Calculated properties

r2SCAN predicts that Ho5Tl3 (C2/m) has a conventional cell volume of 908.5 Å³ and a number of formula units Z of 4.

HSE06 predicts that Sc$_2$CuAl (Amm2) has a unit cell volume (Z = 2) of 154.0 Å³ and a volume per atom of 19.25 Å³.

r2SCAN predicts that ScHfIr$_2$ (Fm$\bar{3}$m) has a cell volume V (Z = 4) of 272.9 Å³.

PBEsol+D3(BJ) gives BaBiO$_2$Br (I4mm) a unit cell volume of 212.7 Å³, a number of atoms in the cell of 10 and a volume per atom of 21.27 Å³.